α-quartz SiO2, H–S defect pair (H_i–S_O)
functional: HSE06 hybrid DFT
net magnetic moment of the defect with charge +1: 0 μB
net magnetic moment of the defect with charge -1: 0 μB